{"compound": "Al2IrPt", "space_group": "Cmmm", "method": "r²SCAN", "formation enthalpy [eV per atom]": -1.00}
{"compound": "ordered Al0.25In0.75P0.5Sb0.5", "space_group": "Cm", "method": "GGA-PBEsol", "formation enthalpy [eV per atom]": -0.15}
{"compound": "C10H12N2O4", "space_group": "P-1", "method": "r2SCAN+D3(BJ)", "remark": "doubtful: it includes the strain energy of another functional's geometry", "formation enthalpy [eV per atom]": -0.42}
{"compound": "AsAuK2", "space_group": "Cmcm", "method": "r2SCAN+rVV10", "formation enthalpy [eV per atom]": -0.60}
{"compound": "C30H28Co2N6O10", "space_group": "P-1", "method": "r2SCAN+rVV10", "formation enthalpy [eV per atom]": -0.33}
{"compound": "Cu2PbSeTe2", "space_group": "Cmc21", "method": "BEEF-vdW", "remark": "doubtful: it includes the strain energy of another functional's geometry", "formation enthalpy [eV per atom]": -0.11}
{"compound": "HfNa4Pu3S8", "space_group": "R-3m", "method": "r²SCAN", "formation enthalpy [eV per atom]": -1.87}
{"compound": "ordered Ga2Te1.5Se1.5", "space_group": "P1", "method": "OFR2", "formation enthalpy [eV per atom]": -0.48}
{"compound": "CoO6RhY2", "space_group": "P21/c", "method": "r2SCAN+U", "formation enthalpy [eV per atom]": -2.56}
{"compound": "La2MoO6", "space_group": "C2/c", "method": "r²SCAN", "formation enthalpy [eV per atom]": -3.18}
{"compound": "O5Sc4", "space_group": "I4/m", "method": "r²SCAN", "formation enthalpy [eV per atom]": -3.48}
{"compound": "double perovskite Ca2FeO6Sb", "method": "r2SCAN+U", "formation enthalpy [eV per atom]": -2.47}
{"compound": "LiMg3Pt4", "space_group": "P4/mmm", "method": "r²SCAN", "formation enthalpy [eV per atom]": -0.83}
{"compound": "AuCa2Sb", "space_group": "P4/mmm", "method": "r2SCAN+rVV10", "formation enthalpy [eV per atom]": -0.94}
{"compound": "Ag3Nb5", "space_group": "C2/m", "method": "LAK", "remark": "doubtful: it includes the strain energy of another functional's geometry", "formation enthalpy [eV per atom]": 0.44}
{"compound": "Y2Mg3P4", "space_group": "P2/m", "method": "r²SCAN", "formation enthalpy [eV per atom]": -1.23}